C$_{12}$H$_{14}$Cl$_{2}$P$_{2}$O$_{8}$ [P-1, triclinic] by rVV10 (remark: doubtful) → electron effective mass m* 2.78 m_0
La2AuP2O [C2/m] by HSE06 + spin-orbit coupling → intrinsic Seebeck coefficient along the direction of highest electrical conductivity at 300 K -295 μV/K, intrinsic Seebeck coefficient along the direction of highest electrical conductivity at 600 K -181 μV/K, intrinsic Seebeck coefficient along the direction of highest electrical conductivity at 900 K 123 μV/K, intrinsic thermopower along the second most conductive direction at 300 K 235 μV/K, intrinsic thermopower along the second most conductive direction at 600 K 149 μV/K, intrinsic thermopower along the second most conductive direction at 900 K -135 μV/K